crystal  space group  system  theory  highest power factor over relaxation time (300 K) [×10¹⁰ W/(m K² s)]  highest power factor over relaxation time (600 K) [×10¹⁰ W/(m K² s)]  highest power factor over relaxation time (900 K) [×10¹⁰ W/(m K² s)]
InZnAgF₆  P3̄1c  mobile electrons  r²SCAN+SOC  2.9  8.6  16